Calculated properties

CaRh2PdGa4 (space group R-3m) was studied in DFT-r2SCAN, where its lightness in the CIE L*a*b* color space equals 79, its a* value equals 4, its CIELAB b* (+ yellow, − blue) equals 10 and its C* (CIELAB color) equals 11.
Within DFT-r2SCAN, Ca3Pd4Sn4 (space group I-43m) is found to have an ε_1 at 633 nm of -4.4 and an imaginary dielectric function ε_2(633 nm) of 15.
Within r2SCAN+rVV10, RuBi4Br2 (space group C2/m) is found to have a Br 4p orbital occupancy per atom of 5.4 and a centre of gravity of the occupied Br 4p states with respect to the top of the valence band of -2.92 eV.
Within DFT-r2SCAN, LaMg3Ru (space group P2_1/m) is found to have a mean atoms-in-molecules (AIM) charge on La of 0.98 e, a mean atoms-in-molecules (AIM) charge on Mg of 0.72 e and a mean atoms-in-molecules (AIM) charge on Ru of -3.15 e.
La7Y2 (space group P-62m) was studied in DFT-r2SCAN, where its saturation magnetization equals 0.007 T and its Fermi-level spin polarization equals 0.0 %.
Ti8O13 (space group R-3) was studied in DD-RSH-CAM, where its offset of the lowest direct gap above the band gap calculated with DD-RSH-CAM equals 0.08 eV.
a rhombohedral Al2O3(01-12)/orthorhombic LiB3O5(100) stack was studied in r2SCAN+rVV10, where its work of separation equals 1.40 J/m^2, its shortest nearest-neighbour distance across the interface equals 1.40 Å and its interface dipole potential equals -0.56 eV.
the (010) terbium tritelluride surface (space group Cmcm) (2 Te termination above Tb) was studied in r2SCAN+rVV10, where its shift of the outer Te atoms toward the vacuum, relative to the slab midplane equals 0.02 Å.
Cs2MgCd2Te4 (space group Pnma) (temperature: 300) was studied in r2SCAN+rVV10, where its lattice contribution to the thermal conductivity at 300 K, maximized over direction (Boltzmann equation, r2SCAN functional) equals 0.41 W/m·K, its direction-averaged phonon thermal conductivity of the isotopically pure crystal at 300 K from the Boltzmann transport equation with r2SCAN equals 0.35 W/m·K, its r2SCAN BTE 4ph share of heat-carrying phonon scattering at T = 300 K equals 16.9 %, its phonon mean-free-path at a normalised accumulated thermal conductivity of 0.5 at 300 K (Peierls–Boltzmann equation, r²SCAN) equals 10.4 nm, its lattice thermal conductivity along the a axis at 300 K from the Boltzmann transport equation with r2SCAN equals 0.25 W/m·K and its lattice thermal cond. κ_latt ∥ b (T = 300 K, r2SCAN, Boltzmann eq.) equals 0.41 W/m·K.
Within DFT-r2SCAN, Y2CoZn (space group Amm2) is found to have a worst-axis resistivity scaling figure of merit ρ_0 × λ of 45.1 ×10⁻¹⁶ Ω m².
Gd2W4O15 (space group P2_1/c) was studied in DFT-r2SCAN, where its electron effective mass m* equals 8.30 m0.
Within r2SCAN+rVV10, Cs2AgMnSe4 (space group Fddd) is found to have a g(E_F) of 0.091 per eV per atom.